{"formula": "ScCoRu2C", "sg": "P4/mmm", "xc": "DFT (r2SCAN)", "absolute value of eQV_zz/h at the cobalt nucleus [MHz]": 18.2, "highest pure quadrupole resonance frequency of cobalt [MHz]": 3.89, "principal component of the electric field gradient at the ruthenium site [×10²¹ V/m²]": 6.98, "Ru quadrupolar asymmetry parameter ηQ": 0.90, "absolute value of eQV_zz/h at the ruthenium nucleus [MHz]": 77.6, "highest pure quadrupole resonance frequency of ruthenium [MHz]": 20.9}